## AuGeLu in P63mc, no. 186
r2SCAN results
unit cell volume (Z = 4): 252.5 Å³